First-principles data

DFT (r2SCAN) run on Ni2Sb3 (space group R-3c), 121Sb Mössbauer spectrum finished: chemical isomer shift of antimony with respect to InSb = -0.71 mm/s, electric quadrupole interaction parameter eQV_zz for antimony = -7.46 mm/s, EFG tensor eigenvalue V_zz for Sb = 17.0 ×10²¹ V/m², (V_xx − V_yy)/V_zz at the Sb site = 0.40
DFT (r2SCAN) run on Co6Mn5Sb (space group Immm), 121Sb Mössbauer spectrum finished: chemical isomer shift of antimony with respect to InSb = 3.71 mm/s, electric quadrupole interaction parameter eQV_zz for antimony = 0.70 mm/s, EFG tensor eigenvalue V_zz for Sb = -1.59 ×10²¹ V/m², (V_xx − V_yy)/V_zz at the Sb site = 0.23